Simulation summary

| Formula | Symmetry | Method | Remark | Net moment per formula unit [μB] |
|---|---|---|---|---|
| Ag<sub>2</sub>LaSb<sub>2</sub> | Cmcm, #63 | r2SCAN+rVV10 | - | 0.00 |
| β-NaFeO2-type lithium gallium disulfide | - | r2SCAN | - | 0.00 |
| SnMnMg<sub>2</sub>O<sub>6</sub> | Ibca, #73 | r2SCAN+U+rVV10 | - | 0.00 |
| B20 manganese silicide | P2<sub>1</sub>3, #198 | LDA | - | 0.59 |
| YbCdGe | P-62m | r2SCAN | - | 0.00 |
| HfTi3B8 | P6/mmm | r2SCAN | - | 0.00 |
| PtTi<sub>5</sub>B<sub>8</sub> | P-6m2, #187 | r2SCAN | - | 0.00 |
| AlRhCo | P3m1, #156 | LAK | another spin order may be lower | 1.97 |
| PaPd2Ga | Pnma | r2SCAN | - | 0.00 |
| Ni<sub>5</sub>CoFePt | Immm, #71 | revPBE | another spin order may be lower | 8.01 |
| BaOsSi | P4/nmm | optB86b-vdW | - | 0.00 |
| Nb<sub>15</sub>CuBa<sub>10</sub>K<sub>4</sub>O<sub>50</sub> | P2/m, #10 | r2SCAN | - | 0.00 |
| MoSrBa<sub>2</sub>O<sub>6</sub> | P2<sub>1</sub>/c, #14 | r2SCANh | - | 0.00 |
| Na<sub>2</sub>K<sub>2</sub>OCl<sub>2</sub> | I4/mmm, #139 | r2SCAN | - | 0.00 |
| CdCrO4 | Cmcm | r2SCAN | - | 0.00 |
| Ac2 Pa1 Rb2 S6 | C2/m | r2SCAN+rVV10 | - | 1.00 |
| V6NiSi | Pm-3 | PBE | - | 1.8 |
| Rh<sub>4</sub>SrKAs<sub>4</sub> | P4/mmm, #123 | r2SCAN | - | 0.00 |
| Bi2Si3O9 | P63/m | r2SCAN0 | - | 0.00 |
| Ta3FeNi | Cmme | HSE06 | another spin order may be lower | 1.97 |
| Fe<sub>2</sub>Gd<sub>5</sub>B<sub>6</sub> | R-3m, #166 | r2SCAN | - | 35.30 |
| ZrAl<sub>35</sub>N<sub>36</sub> | P3m1, #156 | r2SCAN | the magnetic order is undecided | 1.00 |
| Fe<sub>18</sub>Zn<sub>5</sub>O<sub>32</sub> | I-4, #82 | r2SCAN+U | the magnetic order is undecided | 30.00 |
| GdAsTe | Pnma, #62 | r2SCAN | - | 0.00 |